Simulation summary

RPBE run on CsCu2Sb (001) [C2/m] finished: adsorption energy of OH by RPBE = -1.41 eV
RPBE run on Mn5Co3 (100) [Cmmm] finished: adsorption energy of OH by RPBE = -0.84 eV